Simulation summary

[r2SCAN] MnAu6Ga2 (C2/c, no. 15): minimum gold–gallium bond distance d_min = 2.58 Å, minimum manganese–gold bond distance d_min = 2.73 Å
[r2SCAN+rVV10] P41212 MgAs4(100) on Fm-3m BaF2(110): ideal work of separation = 0.53 J/m², closest atomic contact across the interface = 1.90 Å, interfacial dipole energy = 1.93 eV
[LDA] MgPt2 (Fd-3m): minimum optical phonon frequency ω_min at the Γ point (imaginary modes negative) = -44.53 cm-1
[r2SCAN+rVV10] TlAlCl4 (Pnma, no. 62): energy above hull (E_hull) = 0.0 meV per atom, E_coh = 3.59 eV per atom, ρ_calc = 3.67 g/cm³, formation energy with SOC = -1.669 eV per atom
[PBE0] alpha-Al2O3 (R-3c), interstitial H next to interstitial O (remark: the host may rearrange around H_i–O_i(+3)): (2+/3+) level relative to the valence band maximum = 0.43 eV
[SCAN+rVV10] HfTa6Mo2 (C2/m), (001) surface, 9.4 Å film: work function φ = 3.84 eV
[r2SCAN] Ga5Bi2AsSb2 (I-4m2, no. 119): density of states within about 0.2 eV of the Fermi energy = 0.018 states/eV per atom
[r2SCAN] Hf4C3N (R-3m, no. 166): density of states at the Fermi energy including spin-orbit interaction = 0.14 per eV per atom, binding energy per atom relative to free atoms (SOC included) = 7.80 eV per atom
[r2SCAN+rVV10 with HSE06 band edges] BaSe(100) (Fm-3m) on top of Rb2S(111) (Fm-3m): VBM of BaSe relative to Rb2S = 0.24 eV, CBM of BaSe relative to Rb2S = -0.05 eV
[r2SCAN] Y2Ag4Zn3 (Fmmm, no. 69): lightness in the CIE L*a*b* color space = 78, a* coordinate in CIELAB color space = 5, CIE b* = -1, CIE 1976 a,b chroma = 5
[r2SCAN] Ti2MnPt3 (P4/mmm): electric field gradient (EFG) V_zz at titanium nuclei = 0.04 ×10²¹ V/m², electric field gradient (EFG) V_zz at manganese nuclei = -0.76 ×10²¹ V/m², electric field gradient asymmetry η at the manganese nucleus = 0.00, absolute value of the nuclear quadrupole coupling constant of manganese = 6.07 MHz, maximum manganese nuclear quadrupole resonance (NQR) frequency = 1.82 MHz
[DD-RSH-CAM] Li2CdSiS4 (Pmn21), S vacancy, site 4b at 0.22 0.83 0.88 (remark: further charges may be stable): (+/2+) level relative to the valence band maximum = 2.21 eV, (+/2+) level's depth below the conduction band minimum = 2.55 eV, (0/+) level relative to the valence band maximum = 2.35 eV, (0/+) level's depth below the conduction band minimum = 2.42 eV, (−/0) level relative to the valence band maximum = 4.20 eV, (−/0) level's depth below the conduction band minimum = 0.56 eV
[r2SCAN] La2TeSeHF (Imm2, no. 44): ΔH_f = -2.40 eV per atom
[r2SCAN] LaBiF6 (Amm2, no. 38): NLO coefficient d_powder = 0.61 pm/V, largest nonlinear optical coefficient d with fundamental and second harmonic polarised in the same direction = 0.79 pm/V, Miller coefficient = 0.071 pm/V
[r2SCAN shifted to the HSE06 gap] LiNpO2(PO4) (P-1, no. 2): index of refraction at 589 nm along a principal axis tilted 40° from a = 1.76, refractive index at 589 nm in a direction 35° from the b axis = 1.78, index of refraction at 589 nm for light polarized 45° from the c-axis = 1.81
[r2SCAN+rVV10 shifted to the HSE06 gap] RbAs4O6I (P6/mmm, no. 191): n_∞ = 2.04, optical dielectric constant = 4.17, n(589 nm) = 2.11, birefringence Δn at long wavelengths = 0.157, refractive-index anisotropy at 589 nm = 0.182, ν_d = 20